With r2SCAN+rVV10, we obtain for Hf<sub>3</sub>Ba<sub>4</sub>S<sub>10</sub> (I4/mmm, #139) an elastic stiffness C11 of 153 GPa, an elastic stiffness C12 of 33.0 GPa, an elastic stiffness C13 of 36.3 GPa, an elastic stiffness C33 of 136 GPa, an elastic stiffness C44 of 28.5 GPa and an elastic stiffness C66 of 35.5 GPa.
Calculations on a germanium dopant on a silicon site in TbFe₂Si₂ (#139) (on 1 of 10 sublattice sites) with DFT (PBEsol) (remark: not the ground state) yield a unit-cell parameter a of 3.911 angstrom, a c lattice constant of 9.437 angstrom, an average of the 5 shortest interatomic distances from the doping site of 2.346 angstrom and a relative change in volume per atom of 0.710 %.
Calculations on gadolinium on the lanthanum site in AlLaBaS<sub>4</sub> (P2<sub>1</sub>/m, #11) (1 out of 4) with r2SCAN meta-GGA yield a total spin magnetic moment of the cell of 7 μ_B and a maximum atom-resolved spin moment of 7.011 μ_B.
Calculations on AlB<sub>2</sub>N<sub>2</sub>P (P3m1, #156) with RPA@r2SCAN yield a ΔE<sub>f</sub> of -0.68 eV per atom.
Calculations on 1L-GaS/1L-BiOBr with HSE06 with r2SCAN's spin-orbit shift yield a theoretical bandgap of BiOBr of 3.08 eV and a theoretical bandgap of GaS of 3.30 eV.
With r2SCAN+rVV10, we obtain for SnAcCsS<sub>3</sub> (P2<sub>1</sub>/m, #11) a hole effective mass along [010] of 0.40 m_e and a hole effective mass at 17° from the normal to the ab plane of 13 m_e.
Calculations on Ag<sub>9</sub>BS<sub>6</sub> (P1, #1) with HSE06 with spin–orbit coupling yield a number density of carriers of each sign without doping at 900 K of 5.1e+16 per cm³.
Calculations on Nb6PdGa (Pm-3) with DFT-LDA (remark: doubtful: it includes the strain energy of another functional's geometry) yield a ΔE<sub>f</sub> of -0.18 eV per atom.
With r2SCAN meta-GGA, we obtain for TcAg<sub>2</sub>F<sub>6</sub> (P4<sub>2</sub>/mnm, #136) a Curie temperature T<sub>C</sub> of 2.2 K, a mean-field critical temperature of 3.5 K, a Curie-Weiss temperature θ<sub>CW</sub> of 3.5 K, a magnon energy bandwidth of 1.3 meV, a magnon stiffness of 2.3 meV Å² and an exchange stiffness constant of 0.02 pJ/m.
Calculations on Sc2ON (C2/c) with r2SCAN meta-GGA yield a compression modulus of 201 GPa.
With r2SCAN meta-GGA, we obtain for In<sub>3</sub>Ir<sub>2</sub>ZrHf<sub>2</sub> (Amm2, #38) an asymmetry parameter η of the Hf EFG tensor of 0.28, a V<sub>zz</sub>(Zr) of 10.6 ×10²¹ V/m² and an asymmetry parameter η of the Zr EFG tensor of 0.28.
Calculations on PaHgTl<sub>2</sub>Br<sub>6</sub> (P1, #1) with HSE06 hybrid DFT yield a theoretical direct band gap of 3.03 eV.
Calculations on interstitial nitrogen in AlScN<sub>2</sub> (Pmc2<sub>1</sub>, #26) with r2SCAN with HSE06 band edges yield a transition level (-/3-) above E<sub>v</sub> of 3.60 eV and a transition level (-/3-) below E<sub>c</sub> of 0.63 eV.
With r2SCAN+rVV10, we obtain for Hg<sub>5</sub>FrCl<sub>11</sub> (C2/m, #12) a ⟨q<sub>Bader</sub>⟩(Fr) of 0.88 e, a ⟨q<sub>Bader</sub>⟩(Hg) of 0.90 e and a ⟨q<sub>Bader</sub>⟩(Cl) of -0.49 e.
With rev-vdW-DF2, we obtain for SnGa<sub>2</sub>ZnO<sub>6</sub> (P-6m2, #187) an atomic volume of 11.8 Å3/atom.
With BLYP, we obtain for AuPt<sub>4</sub>Mn<sub>5</sub> (P4/mmm, #123) (spin-restricted) a DOS within ~0.4 eV of E<sub>F</sub> of 1.777 states/eV per atom.